VPbNa2Br6 (No. 146) by r2SCAN+U+rVV10 -> magnetisation 0.12 T
In2HgSe3S (No. 1) by r2SCAN+rVV10 -> mean electron effective mass 0.14 m_e
CuIrLaCa (No. 38) by r²SCAN -> permittivity at 633 nm (ε1) 3.2, permittivity at 633 nm (ε2) 19
TiGeSi (Fdd2) by r²SCAN -> quadrupole coupling size (Ge) 43.5 MHz, highest NQR line (Ge) 7.22 MHz, field gradient Vzz (Si) -3.81 ×10²¹ V/m², field gradient's asymmetry (Si) 0.38
SrRhN (P42/mmc) by r²SCAN -> unscreened plasma energy of free electrons 5.20 eV, least unscreened plasma energy over polarisations 1.84 eV, lowest plasmon 10.78 eV, plasmonic quality −ε1/ε2 at 633 nm 0.45, sunlight absorbed by an opaque piece 44 %
PtNi (No. 166), (10-10) plane strained biaxially by +2.25%, remaining dimensions unchanged by GGA-PBEsol -> lowest optical phonon at the zone centre (negative if imaginary) 119.2 cm⁻¹
TmHg (Pm-3m) by r²SCAN -> mean phonon frequency (Tm) 83 cm-1, mean phonon frequency (Hg) 57 cm-1
In2Pd2La (No. 11) by r²SCAN -> absorption of a small sphere in water (400 to 700 nm) 26 μm²/μm³, absorption of a small sphere in water (700 to 1350 nm) 5.5 μm²/μm³
a-O71.43Ta28.57, Y-for-Ta substitution, site average, EF = 0 at the VBM, chemical potentials from bulk hcp Y and bcc Ta by r²SCAN (remark: the same calculation in HSE06 failed its lab check; a learned potential made the glass) -> formation energy (charge 0) 2.22 eV, formation energy (charge -1) 3.68 eV, formation energy (charge -2) 4.28 eV
LaMgCu4 (F-43m) by r²SCAN -> wavelength (dip in reflectance) 490 nm, reflectance (dip in reflectance) 47 %
Nb3BAs (No. 63) by r²SCAN -> formation energy -0.66 eV/atom
PtCs2H4 (No. 136) by r²SCAN -> mean Bader basin volume (Cs) 39.8 Å³, mean Bader basin volume (Pt) 30.6 Å³, mean Bader basin volume (H) 10.8 Å³